Computed values

Ba3CrNb2O9 (P-3m1), at 300 K | r2SCAN+U | frequency below which heat is carried in 100 nm grains (50%): 91 cm-1 | frequency below which heat is carried in 100 nm grains (90%): 349 cm-1